Crystal & Space group & System & Functional & Remark & Result \\
\hline
NaAg3ZrSe4 & P-43m & - & BLYP & - & Poisson's ratio (Hill average) 0.302; longitudinal speed of sound in a polycrystal 2.896 km/s; transverse speed of sound in a polycrystal 1.543 km/s; elastic Debye temperature 163.8 K \\
monoclinic Ir$_{2}$RuTe$_{6}$ & C2/m & - & r²SCAN & - & states at Fermi level with spin-orbit coupling 0.13 per eV per atom \\
orthorhombic Al$_{2}$RbCsAs$_{2}$O$_{7}$ & Imm2 & - & r²SCAN shifted to the HSE06 gap & - & refractive index at long wavelengths 1.67; electronic permittivity 2.80; refractive index at 589 nm 1.70; birefringence at long wavelengths 0.048; birefringence at 589 nm 0.054; Abbe number 39 \\
orthorhombic KSi$_{3}$As$_{3}$ & Pbam & - & r²SCAN & - & lattice thermal conductivity in its best direction at 300 K by the Boltzmann equation in r2SCAN 6.01 W/(m K); share of the lattice thermal conductivity in r2SCAN at 300 K that is left in grains of 50 nm 67.8 % \\
tetragonal Si$_{5}$C$_{3}$ & P$\bar{4}$m2 & external pressure of 6 GPa & non-SCC DFTB (tight binding) & - & volume 13.2 Å³ per atom \\
monoclinic CaZnTe$_{2}$O$_{6}$ & C2/c & - & r²SCAN+rVV10 & - & bulk over shear modulus 2.00; longitudinal sound speed 3.38 km/s; transverse sound speed 1.85 km/s; mean sound speed 2.07 km/s; Debye temperature 240 K; minimum lattice thermal conductivity 0.60 W/(m K) \\
cubic GaRhNiSc & F$\bar{4}$3m & - & r²SCAN & - & interband ε2 (3 eV) 13; interband ε2 (5 eV) 13 \\
monoclinic Al$_{4}$NbTi$_{3}$ & C2/m & - & HSE06 & - & volume 16.1 Å³ per atom \\
Ge5Se7 & C2/m & - & r²SCAN+rVV10 & - & energy of formation -0.17 eV per atom \\
tetragonal Cu$_{4}$PaSi$_{3}$ & P4/mmm & - & r²SCAN & - & states at the Fermi level per eV per atom of its element (Pa 6d) 0.28; states at the Fermi level per eV per atom of its element (Pa 5f) 2.12; states at the Fermi level per eV per atom of its element (Cu 3d) 0.11; states at the Fermi level per eV per atom of its element (Si 3p) 0.24 \\
AgGa2AsSe2 & I-4m2 & - & r²SCAN+SOC & The undoped crystal's own electrons and holes change the coefficient by 10 μV/K or more up to 10¹⁹ per cm³ at 600 K and up to 10¹⁹ at 900 K, and the second set's often at heavier doping and lower temperature too. Those values, of which some even have their sign reversed, hang on the gap, and on giving electrons and holes the same relaxation time. r2SCAN usually makes a gap too narrow. HSE06 gives these bands a gap of 0.84 eV & undoped carriers of each sign (300 K) 3.4e+15 per cm³; undoped carriers of each sign (600 K) 3.9e+17 per cm³; undoped carriers of each sign (900 K) 2.7e+18 per cm³ \\
orthorhombic TiCaN$_{2}$ & Pmmn & (100) surface, thickness t = 9.0 Å & LDA & - & surface electron affinity 2.72 eV \\
rhombohedral Zr$_{2}$Sc & R$\bar{3}$m & spin-orbit: if heavy & anisotropic Eliashberg theory in r²SCAN & - & superconducting temperature by anisotropic Eliashberg theory in r2SCAN, with any correction for spin-orbit coupling 8.9 K \\
cubic CuRh$_{2}$Ge & Fm$\bar{3}$m & - & vdW-DF3-opt2 & - & volume 13.1 Å³ per atom \\
monoclinic V$_{4}$SnSe$_{8}$ & C2/m & - & r²SCAN & - & states at Fermi level with spin-orbit coupling 0.20 per eV per atom \\
orthorhombic AgYSrTe$_{3}$ & Pnma & - & r²SCAN+rVV10 & - & energy of formation -1.43 eV per atom \\
orthorhombic SnCaBa & Pnma & - & r²SCAN & - & electron Frohlich coupling 0.563; electron polaron binding 8.6 meV; electron polaron mass 0.32 m_e; hole Frohlich coupling 0.834; hole polaron binding 13 meV; hole polaron mass 0.73 m_e \\
cubic AlRuSr$_{2}$O$_{6}$ & Fm$\bar{3}$m & (001)-plane biaxial strain: +2% & HSE06 & not the ground state & largest spin moment on one atom 2.082 μB; energy relative to the unstrained cell 8.612 meV/atom; mean in-plane stress, positive in tension 6.090 GPa \\
Mg3CuGa12 & P4/mmm & - & r²SCAN & - & bulk modulus 62 GPa \\
trigonal AlGa$_{5}$As$_{4}$Sb$_{2}$ & P3m1 & Te dopant on a Sb site (TeSb) (next to 4 Ga), sublattice concentration 1/8 & PBEsol & - & calculated gap between filled and empty levels 0.000 eV \\
Ni2PtB3 & C2/m & - & PBEsol+DMFT & - & largest lasting moment of a d shell in the paramagnet 0.000 μB; largest instantaneous moment of a d shell 1.045 μB; mass enhancement of the quasiparticles 1.137 \\
Cd4SnS2Se3 & R-3m & - & PET-OMat-S (machine-learned potential) & without LO-TO splitting & top optical phonon 208 cm⁻¹ \\
tetragonal Cr$_{2}$SrO$_{7}$ & P4$_{2}$/nmc & - & r²SCAN & - & energy of formation -2.21 eV per atom \\
Mo3O4(PO4)3 & P-1 & - & r²SCAN+U shifted to the HSE06 gap & - & calculated onset above band gap 0.03 eV; onset of direct absorption at 10 per μm 3.53 eV; direct absorption at 589 nm 0.15 per μm; efficiency of an ideal solar cell 0.5 μm thick by direct absorption 18.7 % \\